DFT results

intermetallic V2RuPt in C2/m; DFT-r2SCAN; mean Bader charge (V): 1.10 e; mean Bader charge (Ru): -0.77 e; mean Bader charge (Pt): -1.43 e
zinc-blende AlP in F-43m, on the r2SCAN structure; LC-ωPBE; calculated band gap: 6.67 eV; vs experiment: band gap = 2.41 eV (zincblende, 298 K, indirect)
SbNSe in P21/c; r²SCAN+rVV10; electron mass (along b): 0.31 m_e; electron mass (at 2° from the normal to the ab plane): 1.5 m_e; electron mass (at 2° from a): 13 m_e
NaK2SbF6 in P2_1/c; r²SCAN shifted to the HSE06 gap; onset of direct absorption at 1 per μm: 5.50 eV; calculated onset above band gap: 0.07 eV; onset of direct absorption at 10 per μm: 5.55 eV; direct absorption at 589 nm: 0.00 per μm; efficiency of an ideal solar cell 0.5 μm thick by direct absorption: 0.0 %
intermetallic LaRuRh2Ga4 in R-3m; DFT-r2SCAN; electrons per atom (filled shells, La 5d): 2.1; band centre from the Fermi level (filled shells, La 5d): -1.89 eV; electrons per atom (filled shells, La 4f): 0.1; band centre from the Fermi level (filled shells, La 4f): -1.51 eV; electrons per atom (filled shells, Ru 4d): 7.5; band centre from the Fermi level (filled shells, Ru 4d): -2.23 eV
silver magnesium indium fluoride (Ag2MgInF7) in Imma, hole carriers; r²SCAN+SOC (remark: The holes are so heavy that they may hop rather than move in bands, which the calculation assumes); Seebeck coefficient at 900 K (doping 1e+18 per cm³): 873 μV/K; Seebeck coefficient at 900 K (doping 1e+19 per cm³): 680 μV/K; Seebeck coefficient at 900 K (doping 1e+20 per cm³): 482 μV/K; Seebeck coefficient at 900 K (doping 1e+21 per cm³): 282 μV/K
intermetallic Y12Ni6Sn in Im-3; DFT-r2SCAN; net spin moment (with spin-orbit coupling): 1.77 μB per formula unit
junction between Ge and Hg0.1875Zn0.5625Mg0.25S on a (110) Ge substrate; HSE06+SOC; hole barrier from the first layer into the second: 2.069 eV; calculated first layer's gap: 0.716 eV; calculated second layer's gap: 2.507 eV
junction between AlP0.5As0.5 and In0.0625Ga0.9375As0.1875P0.8125 on a (001) AlP0.5As0.5 substrate; HSE06+SOC; electron barrier from the first layer into the second: 0.365 eV; hole barrier from the first layer into the second: -0.469 eV; calculated first layer's gap: 2.06 eV; calculated second layer's gap: 1.96 eV
TlInS2 in R-3m; DFT-r2SCAN; electron Frohlich coupling: 1.10; electron polaron binding: 28 meV; electron polaron mass: 0.32 m_e; hole Frohlich coupling: 1.69; hole polaron binding: 45 meV; hole polaron mass: 0.69 m_e
In5S5Br in Pmn2_1; r²SCAN shifted to the HSE06 gap; refractive index at long wavelengths: 2.68; electronic permittivity: 7.17; refractive index at 589 nm: 2.97; birefringence at long wavelengths: 0.094; birefringence at 589 nm: 0.168; onset of direct absorption at 1 per μm: 1.94 eV
cesium carbide (CsC8) in P6/mmm; DFT-PBEsol; phonon-limited resistivity at 300 K: 16.8 μΩ cm
intermetallic TaIr in Pmma; DFT-r2SCAN; unscreened plasma energy of free electrons: 5.42 eV; least unscreened plasma energy over polarisations: 4.47 eV; lowest plasmon: 14.92 eV; sunlight absorbed by an opaque piece: 39 %; daylight through a 10 nm film: 21 %; width of hyperbolic range: 0.00 eV
gallium thallium fluoride (GaTlF6) in R-3; revTPSS; mean electron effective mass: 0.54 m_e
C16H12Cl2O2S in P-1; r²SCAN+rVV10; volume: 10.6 Å³/atom
strontium copper manganese telluride (SrCuMnTe3) in P2_1/m; r²SCAN+rVV10; states at Fermi level with spin-orbit coupling: 0.55 per eV per atom